LuInBr$_6$ (C2, No. 5) was studied in r²SCAN+rVV10 shifted to the HSE06 gap, where its refractive index at 589 nm for light polarized nearly perpendicular to the ab plane equals 1.98, its RI at 589 nm (vibration direction 3° from a) equals 2.02 and its n (E ∥ b, λ = 589 nm) equals 2.02.
Ba(NH3)2Br2 (R-3m) was studied in r²SCAN+rVV10 shifted to the HSE06 gap, where its index of refraction at 589 nm for light polarized perpendicular to the c-axis equals 1.80 and its refractive index along the c axis at 589 nm equals 1.76.